Calculated properties

Task: estimate the r2SCAN result for BeF12Na24Te7 [P-43m].
Answer: magnetization M 0.00 μB/atom

Q: What does r2SCAN give for BiMnO3 [R3c]?
A: The magnetization M is 0.80 μB/atom.
Experimentally, BiMnO3 (monoclinic perovskite, C2/c) has a saturation moment per atom of 0.72 μB.

Q: What does r2SCAN give for FeInLi2O4 [Pmm2]?
A: The magnetization M is 0.00 μB/atom.

Task: estimate the r2SCAN+U result for Co3LiO6 [C2/m].
Answer: magnetization M 0.00 μB/atom

Q: What does r2SCAN give for ordered Zr0.5Ti0.5Nb4 [P4/mmm]?
A: The magnetization M is 0.00 μB/atom.

Q: What does r2SCAN give for Li13N5Ni2 [P6/mmm]?
A: The magnetization M is 0.10 μB/atom.

Task: estimate the PBE result for GdNi3Sn2 [P6/mmm].
Answer: magnetization M 1.21 μB/atom

Q: What does optB86b-vdW give for Dy2CBr2 [R-3m] (remark: 4f moments left out)?
A: The magnetization M is 0.00 μB/atom.

Q: What does r2SCAN give for KNa2NbO14P3Sb [Cc]?
A: The magnetization M is 0.00 μB/atom.

Task: estimate the PBEsol result for NaLi2Cl3 [Cmc21].
Answer: magnetization M 0.00 μB/atom

Task: estimate the r2SCAN result for Bi2Nb3 [I4/mmm].
Answer: magnetization M 0.00 μB/atom

Task: estimate the r2SCAN result for O3Pr2 [P-4m2] (remark: 4f moments left out).
Answer: magnetization M 0.00 μB/atom